Simulation summary

formula; space group; theory; result
orthorhombic W₂Fe₆C; Cmmm; DFT-r2SCAN; net magnetic moment 14.45 μB per formula unit
monoclinic V₄GaAl₃; C2/m; DFT-r2SCAN; net moment 0.00 μB/formula unit
monoclinic CaCO₃; P2₁/m; r2SCAN+rVV10; total magnetic moment per formula unit 0.00 μB
orthorhombic Zr₂AuN; Cmcm; DFT-r2SCAN; net magnetic moment 0.00 μB/formula unit